compound & space group & method & result \\
\hline
MnLiN & P4/nmm, no. 129 & r2SCAN+rVV10 & cell volume 60.36 Å³; number of atoms in the cell 6 \\
PdLiNa2F6 & P21/c, no. 14 & DFT-r2SCAN & cell volume 231.2 Å³; number of formula units Z 2 \\
Fr2PbCl4 & I4/mmm & HISS & cell volume 566.1 Å³; number of formula units Z 2 \\
Pt4Pd3Si & I4/mmm & DFT-r2SCAN & cell volume 235.4 Å³; number of atoms in the cell 16 \\